Task: estimate the r²SCAN+rVV10 with HSE06 band edges result for body-centered cubic Mo(100) on a monoclinic LuNbO4(110) substrate (remark: this method failed a lab check: a barrier's change between two metals on one substrate).
Answer: n-SBH 1.23 eV and p-SBH 3.98 eV